[r2SCAN] La3MoO7 in #31, Mo 3d XPS peak, reference: molybdenum, in space group 229: initial-state core-level shift = 2.30 eV
[r2SCAN] Ca2RuO4 (dicalcium ruthenate) in #61, Ru 3d XPS peak, reference: ruthenium, in space group 194: initial-state core-level shift = 1.00 eV